At the PBE0 level, the (C_Si + H_i) complex in beta-Si3N4 shows a binding energy (positive if they attract) (C_Si(0) + H_i(+1) → C_Si–H_i(+1)) of 1.00 eV, a binding energy (positive if they attract) (C_Si(0) + H_i(-1) → C_Si–H_i(-1)) of 1.90 eV and a binding energy (positive if they attract) (C_Si(-2) + H_i(-1) → C_Si–H_i(-3)) of 1.33 eV.

According to PBE0, Sc on Zr's site next to Ta on Zr's site in monoclinic ZrO2 (P21/c) (remark: the host may rearrange around Sc_Zr(+1)) has a binding energy (positive if they attract) (Sc_Zr(+1) + Ta_Zr(+1) → Sc_Zr–Ta_Zr(+2)) of -0.02 eV.

According to HSE06, the (Mg_Al + O_N) complex in AlN has a binding energy (positive if they attract) (Mg_Al(0) + O_N(+1) → Mg_Al–O_N(+1)) of 0.58 eV and a binding energy (positive if they attract) (Mg_Al(-1) + O_N(+1) → Mg_Al–O_N(0)) of 1.15 eV.

According to PBE0, the (S_O + Zr_Ga) complex in β-Ga2O3 (remark: S_O–Zr_Ga(+5) may not be converged; the host may rearrange around S_O–Zr_Ga(+5); S_O(+4) may not be converged; the host may rearrange around S_O(+4)) has a binding energy (positive if they attract) (S_O(+4) + Zr_Ga(+1) → S_O–Zr_Ga(+5)) of -1.50 eV.

According to r2SCAN, the (N_O + V_Ga) complex in InGaZnO4 (P2/m) (chemically ordered alloy) (remark: the host may rearrange around N_O–v_Ga(+2); the host may rearrange around N_O(+2); the host may rearrange around v_Ga(0); v_Ga can rearrange into a lower defect) has a binding energy (positive if they attract) (N_O(+2) + v_Ga(0) → N_O–v_Ga(+2)) of 5.98 eV.

According to HSE06, the (Al_In + W_In) complex in bixbyite In2O3 has a binding energy (positive if they attract) (Fermi level at the host's own trapped hole's level) of -0.12 eV, a binding energy (positive if they attract) (Fermi level at mid-gap) of 0.18 eV, a binding energy (positive if they attract) (Fermi level at the conduction band's bottom) of 0.18 eV and a binding energy (positive if they attract) (between neutral defects) of 0.18 eV.

At the HSE06 level, the (C_Ge + O_i) complex in Ge shows a binding energy (positive if they attract) (C_Ge(0) + O_i(0) → C_Ge–O_i(0)) of 0.51 eV.

At the HSE06 level, the (B_C + F_i) complex in 4H-SiC (P63mc) (remark: B_C–F_i(+4) may not be converged) shows a binding energy (positive if they attract) (Fermi level at the valence band's top) of 2.77 eV.

According to HSE06, the (Ga_Zn + S_O) complex in ZnO has a binding energy (positive if they attract) (Ga_Zn(+1) + S_O(0) → Ga_Zn–S_O(+1)) of -0.18 eV.

At the r2SCAN level, the (V_Ge + V_Si) complex in zinc-blende Si0.5Ge0.5 (chemically ordered alloy) (remark: v_Ge–v_Si can rearrange into a lower defect; v_Ge(-2) can rearrange into a lower defect) shows a binding energy (positive if they attract) (v_Ge(-2) + v_Si(-1) → v_Ge–v_Si(-3)) of 1.52 eV.

According to HSE06, the (N_C + Sn_C) complex in cubic diamond (C) has a binding energy (positive if they attract) (N_C(+1) + Sn_C(0) → N_C–Sn_C(+1)) of 1.58 eV, a binding energy (positive if they attract) (N_C(0) + Sn_C(0) → N_C–Sn_C(0)) of 1.52 eV and a binding energy (positive if they attract) (N_C(-1) + Sn_C(0) → N_C–Sn_C(-1)) of 2.28 eV.

According to r2SCAN, the (Al_La + Hf_La) complex in A-La2O3 has a binding energy (positive if they attract) (Al_La(0) + Hf_La(+1) → Al_La–Hf_La(+1)) of 0.40 eV.